First-principles data

We ran r²SCANh, of the electrons alone, at long wavelengths on langasite-type La3Ga5SnO14 and found that its birefringence is 0.015 and its refractive index is 1.907.
When Ba2LaO3 (space group Immm) is calculated with r²SCAN, the elastic constant (C11) is 162 GPa, the elastic constant (C12) is 53.5 GPa, the elastic constant (C13) is 61.2 GPa, the elastic constant (C22) is 151 GPa, the elastic constant (C23) is 56.7 GPa and the elastic constant (C33) is 141 GPa.